Computed values

compound	symmetry	system	method	remark	result
Ba2GaSe4	P21/c	-	HSE06 hybrid DFT	-	formation enthalpy -1.6 eV/atom
CaPb2TeO6	P21/c	-	r2SCAN meta-GGA	-	electron effective mass along b 0.55 m_0; me* (⊥ ab) 0.60 m_0; electron effective mass along a 0.68 m_0
Ti6AuAs2	P-62m	-	r2SCAN meta-GGA	-	ε′(633 nm) -3.2; Im(ε) at 633 nm 22
kyawthuite (bismuth antimonate)	-	native Sb interstitial	r2SCAN with HSE06 band edges	further charges may be stable	ZPL for capture of a valence-band hole (initial charge state +2) 3.33 eV; Franck–Condon shift for hole capture at charge +2 0.72 eV; avg. phonon energy (h⁺ capture at q = +2) 47 meV; Huang–Rhys factor S (lower bound, hole capture, q = +2) 15.5; classical hole capture barrier (q = +2) 2.35 eV; free-to-bound emission peak (radiative hole capture, initial q = +2) 2.60 eV
Pr4Ni2InB6	R-3m	-	r2SCAN meta-GGA	-	formation enthalpy -0.5 eV/atom
Mg3Pd2Au	P4/mmm	-	r2SCAN meta-GGA	-	plasma frequency 7.01 eV; RMS Fermi velocity 9.70 ×10⁵ m/s; resistivity–mean free path product (ρλ) 10.3 ×10⁻¹⁶ Ω m²; smallest principal plasma frequency 6.57 eV; maximum plasma frequency 7.84 eV; ρλ along the most favorable axis 9.48 ×10⁻¹⁶ Ω m²
Al2B3P4Sb	R3m	-	r2SCAN+SOC	-	cell volume per atom 16 A^3/atom
a-SiO2/largely crystalline HfO2 with a mixed ThO_x–BaO_x layer (75% Th, 25% Ba)	-	-	r2SCAN meta-GGA	a learned potential made the glass	ΔVth -0.793 V; thickness increase 3.179 Å; energy relative to the crystalline oxide, normalised per cation 0.040 eV